DFT results

* cubic ZnSe(110) on monoclinic La$_2$Si$_2$O$_7$(011): r²SCAN+rVV10 work of interfacial separation 0.71 J/m², minimum distance across the interface d$_{min}$ 1.99 Å, potential step due to the interface dipole 2.70 eV
* monoclinic Cs$_2$Y$_2$NpSe$_6$ in C2/m, #12: r²SCAN+rVV10 spacing between the uppermost valence band and the next one of like spin 0.01 eV
* tetragonal BaYCuCoO$_5$ in P4mm, #99: r²SCAN+U root-mean-square displacement of cobalt along the c axis at 298 K 0.071 Å, rms displacement of Co perpendicular to c at 298 K 0.063 Å, root-mean-square displacement of oxygen along the c axis at 298 K 0.097 Å, rms displacement of O perpendicular to c at 298 K 0.079 Å
* monoclinic Rb$_5$LiNiSi$_2$O$_8$ in C2/c, #15, at 300 K: r²SCAN+U frequency at 50% cumulative lattice thermal conductivity for 100 nm grains 82 cm^-1, frequency at 90% cumulative lattice thermal conductivity for 100 nm grains 482 cm^-1
* tetragonal Ag$_4$SiO$_4$ in P4$_2$/n, #86, (100) face, terminated by Ag (out of AgO) over O (out of AgO), Ag, O, Si, O, Ag, AgO, AgO and Ag: r2SCAN half the trace of the surface stress tensor (tensile positive) -0.1 N/m
* La3ScGe2 in Immm: r2SCAN electric field gradient V$_{zz}$ at Sc 3.09 ×10²¹ V/m², η$_Q$(Sc) 0.86, magnitude of C$_Q$(Sc) 16.5 MHz, maximum scandium nuclear quadrupole resonance (NQR) frequency 3.24 MHz, electric field gradient V$_{zz}$ at Ge 4.12 ×10²¹ V/m², η$_Q$(Ge) 0.18
* β-K2Te2 in P63/mmc: r²SCAN+rVV10 formation energy per atom -1.00 eV/atom
* rhombohedral Co$_4$GaGe$_3$ in R3, #146, (21$\bar{3}$1) face: r2SCAN specific surface energy 1.50 J/m²
* hexagonal ScNi$_2$Sb in P6$_3$/mmc, #194, (10$\bar{1}$0) face, 10.9 Å film: HSE06 (remark: doubtful: it includes the strain energy of another functional's geometry) specific surface energy 1.81 J/m²
* monoclinic ordered AgAlSe$_{1.5}$S$_{0.5}$ in C2, #5: r2SCAN orientation-averaged linear CTE (1000 K) 7.2 ppm/°C
* tetragonal ThHg$_2$Sn in P4/mmm, #123, (001) face: r2SCAN specific surface energy 0.74 J/m²
* monoclinic Sr$_3$AlN$_3$ in P2$_1$/c, #14: r2SCAN energy above the convex hull 14 meV/atom, crystal binding energy relative to isolated atoms 4.34 eV/atom, density ρ 4.63 g/cc